{"compound": "Co6FeGe3", "space_group": "P2_1/m", "method": "DFT (r2SCAN)", "energy above hull (E_hull) [meV per atom]": 123, "cohesive energy of the solid [eV/atom]": 4.47, "density of states at the Fermi level [per eV per atom]": 0.39, "γ_bare [mJ/(mol K²)]": 9.1, "density [g/cm³]": 8.89}
{"compound": "Sn3RuNd", "space_group": "Pm-3n", "method": "DFT (r2SCAN)", "remark": "4f levels left out", "energy above hull (E_hull) [meV per atom]": 0.0, "density of states at the Fermi level [per eV per atom]": 0.51, "γ_bare [mJ/(mol K²)]": 6.05, "density [g/cm³]": 8.61, "heat of formation with spin-orbit effects included [eV/atom]": -0.512}
{"compound": "ThCu2", "space_group": "P6/mmm", "method": "DFT (r2SCAN)", "energy above hull (E_hull) [meV per atom]": 0.0, "cohesive energy of the solid [eV/atom]": 4.76, "density of states at the Fermi level [per eV per atom]": 0.61, "γ_bare [mJ/(mol K²)]": 4.32, "density [g/cm³]": 10.36, "heat of formation with spin-orbit effects included [eV/atom]": -0.196}
{"compound": "Cu2Mg4La", "space_group": "Cmmm", "method": "DFT (r2SCAN)", "energy above hull (E_hull) [meV per atom]": 40, "cohesive energy of the solid [eV/atom]": 2.75, "density of states at the Fermi level [per eV per atom]": 0.58, "γ_bare [mJ/(mol K²)]": 9.52, "density [g/cm³]": 3.99}
{"compound": "CaPt4B", "space_group": "P6/mmm", "method": "DFT (r2SCAN)", "energy above hull (E_hull) [meV per atom]": 22, "cohesive energy of the solid [eV/atom]": 5.88, "density of states at the Fermi level [per eV per atom]": 0.44, "γ_bare [mJ/(mol K²)]": 6.24, "density [g/cm³]": 14.2, "heat of formation with spin-orbit effects included [eV/atom]": -0.687}
{"compound": "BiSn2Pt9", "space_group": "P4/mmm", "method": "DFT (r2SCAN)", "energy above hull (E_hull) [meV per atom]": 66, "cohesive energy of the solid [eV/atom]": 5.24, "density of states at the Fermi level [per eV per atom]": 0.30, "γ_bare [mJ/(mol K²)]": 8.4, "density [g/cm³]": 18.18, "heat of formation with spin-orbit effects included [eV/atom]": -0.180}
{"compound": "Ca2FePdO6", "space_group": "C2/m", "method": "r2SCAN+U", "energy above hull (E_hull) [meV per atom]": 63, "density of states at the Fermi level [per eV per atom]": 0.38, "γ_bare [mJ/(mol K²)]": 9.0, "density [g/cm³]": 5.00}
{"compound": "CoIrPd", "space_group": "Pmmn", "method": "DFT (r2SCAN)", "energy above hull (E_hull) [meV per atom]": 85, "cohesive energy of the solid [eV/atom]": 5.24, "density of states at the Fermi level [per eV per atom]": 0.91, "γ_bare [mJ/(mol K²)]": 6.45, "density [g/cm³]": 14.66, "heat of formation with spin-orbit effects included [eV/atom]": 0.066}
{"compound": "Cu2P3O9", "space_group": "Cmcm", "method": "DFT (r2SCAN)", "energy above hull (E_hull) [meV per atom]": 60, "cohesive energy of the solid [eV/atom]": 4.95, "density of states at the Fermi level [per eV per atom]": 0.32, "γ_bare [mJ/(mol K²)]": 10.5, "density [g/cm³]": 3.50}
{"compound": "Sn4PtIr", "space_group": "P4/mmm", "method": "DFT (r2SCAN)", "energy above hull (E_hull) [meV per atom]": 0.0, "cohesive energy of the solid [eV/atom]": 4.70, "density of states at the Fermi level [per eV per atom]": 0.22, "γ_bare [mJ/(mol K²)]": 3.06, "density [g/cm³]": 10.87, "heat of formation with spin-orbit effects included [eV/atom]": -0.374}
{"compound": "DyNiC2", "space_group": "Amm2", "method": "DFT (r2SCAN)", "energy above hull (E_hull) [meV per atom]": 0.0, "density of states at the Fermi level [per eV per atom]": 0.27, "γ_bare [mJ/(mol K²)]": 2.52, "density [g/cm³]": 8.48}
{"compound": "Rb2Ta(IO3)6", "space_group": "R-3", "method": "DFT (r2SCAN)", "energy above hull (E_hull) [meV per atom]": 45, "cohesive energy of the solid [eV/atom]": 3.37, "density of states at the Fermi level [per eV per atom]": 0.23, "γ_bare [mJ/(mol K²)]": 14.6, "density [g/cm³]": 5.26, "heat of formation with spin-orbit effects included [eV/atom]": -0.837}
{"compound": "Li4CaIn8", "space_group": "I4/mmm", "method": "DFT (r2SCAN)", "energy above hull (E_hull) [meV per atom]": 42, "cohesive energy of the solid [eV/atom]": 2.46, "density of states at the Fermi level [per eV per atom]": 0.34, "γ_bare [mJ/(mol K²)]": 10.3, "density [g/cm³]": 5.70}
{"compound": "Ga4Bi3As", "space_group": "R3m", "method": "r2SCAN+rVV10", "energy above hull (E_hull) [meV per atom]": 57, "cohesive energy of the solid [eV/atom]": 2.91, "density of states at the Fermi level [per eV per atom]": 0.07, "γ_bare [mJ/(mol K²)]": 1.28, "density [g/cm³]": 6.97, "heat of formation with spin-orbit effects included [eV/atom]": -0.036}
{"compound": "AlGa2Mo12Si", "space_group": "Pmmm", "method": "DFT (r2SCAN)", "energy above hull (E_hull) [meV per atom]": 2, "cohesive energy of the solid [eV/atom]": 5.34, "density of states at the Fermi level [per eV per atom]": 0.47, "γ_bare [mJ/(mol K²)]": 17.9, "density [g/cm³]": 9.34}
{"compound": "Ga4Ag2Mg", "space_group": "Imm2", "method": "DFT (r2SCAN)", "energy above hull (E_hull) [meV per atom]": 133, "cohesive energy of the solid [eV/atom]": 2.63, "density of states at the Fermi level [per eV per atom]": 0.36, "γ_bare [mJ/(mol K²)]": 5.88, "density [g/cm³]": 6.60}
{"compound": "Sr2Pd6Sb", "space_group": "C2/m", "method": "DFT (r2SCAN)", "energy above hull (E_hull) [meV per atom]": 32, "cohesive energy of the solid [eV/atom]": 4.02, "density of states at the Fermi level [per eV per atom]": 0.51, "γ_bare [mJ/(mol K²)]": 10.71, "density [g/cm³]": 8.57, "heat of formation with spin-orbit effects included [eV/atom]": -0.603}
{"compound": "ordered Zr0.75Ti0.25Te5", "space_group": "Amm2", "method": "r2SCAN+rVV10", "energy above hull (E_hull) [meV per atom]": 4, "cohesive energy of the solid [eV/atom]": 3.57, "density of states at the Fermi level [per eV per atom]": 0.03, "γ_bare [mJ/(mol K²)]": 0.42, "density [g/cm³]": 5.94, "heat of formation with spin-orbit effects included [eV/atom]": -0.524}
{"compound": "Mg2IrPd", "space_group": "P4/mmm", "method": "DFT (r2SCAN)", "energy above hull (E_hull) [meV per atom]": 18, "cohesive energy of the solid [eV/atom]": 4.21, "density of states at the Fermi level [per eV per atom]": 0.29, "γ_bare [mJ/(mol K²)]": 2.72, "density [g/cm³]": 9.56, "heat of formation with spin-orbit effects included [eV/atom]": -0.530}
{"compound": "RuRh3", "space_group": "P4/mmm", "method": "DFT (r2SCAN)", "energy above hull (E_hull) [meV per atom]": 18, "cohesive energy of the solid [eV/atom]": 5.64, "density of states at the Fermi level [per eV per atom]": 1.19, "γ_bare [mJ/(mol K²)]": 11.24, "density [g/cm³]": 12.45, "lab value": "Rh0.75Ru0.25 (alloy, Fm-3m): Sommerfeld coefficient = 4.385 mJ/(mol K²) (low-temperature specific heat)"}
{"compound": "Ga2Ir2Ca", "space_group": "I4/mmm", "method": "DFT (r2SCAN)", "energy above hull (E_hull) [meV per atom]": 49, "cohesive energy of the solid [eV/atom]": 5.01, "density of states at the Fermi level [per eV per atom]": 0.32, "γ_bare [mJ/(mol K²)]": 3.75, "density [g/cm³]": 10.16, "heat of formation with spin-orbit effects included [eV/atom]": -0.594}
{"compound": "La2Rh5InB2", "space_group": "P4/mbm", "method": "DFT (r2SCAN)", "energy above hull (E_hull) [meV per atom]": 32, "cohesive energy of the solid [eV/atom]": 5.70, "density of states at the Fermi level [per eV per atom]": 0.37, "γ_bare [mJ/(mol K²)]": 8.7, "density [g/cm³]": 9.74}
{"compound": "Au3ScBa2Sb4", "space_group": "P-4m2", "method": "r2SCAN+rVV10", "energy above hull (E_hull) [meV per atom]": 111, "cohesive energy of the solid [eV/atom]": 3.90, "density of states at the Fermi level [per eV per atom]": 0.54, "γ_bare [mJ/(mol K²)]": 12.8, "density [g/cm³]": 8.55, "heat of formation with spin-orbit effects included [eV/atom]": -0.771}
{"compound": "AgPd2Fe", "space_group": "R-3m", "method": "DFT (r2SCAN)", "energy above hull (E_hull) [meV per atom]": 50, "cohesive energy of the solid [eV/atom]": 4.01, "density of states at the Fermi level [per eV per atom]": 0.55, "γ_bare [mJ/(mol K²)]": 5.16, "density [g/cm³]": 10.48}